Calculated properties

amorphous Hf0.61Zr0.32Y0.07O1.96 by r²SCAN+rVV10 (remark: a learned potential made the glass; this method failed its lab check; its conductivities tend to be low) -> κ_AF at 600 K 1.04 W/(m·K)
Y2Pt4Ge3Sb in P-4m2, No. 115 by r2SCAN -> mean atomic volume 19.2 Å^3/atom